First-principles data

Formula & Symmetry & Theory & Reflection dip wavelength λ_dip [nm] & R at the reflectance dip [%] \\
\hline
MgRhZn2 & I4/mmm & r²SCAN & 530 & 41 \\
Ga9Mg3Ni2 & Immm & r²SCAN & 480 & 64 \\
AgAu4Sc5 & P4/mmm & r²SCAN & 510 & 25 \\